{"compound": "ordered Cd0.5Zn0.5S", "space_group": "No. 156", "method": "PET-OMAD-S (machine-learned potential)", "entropy at 298.15 K [J/(mol K)]": 66.56}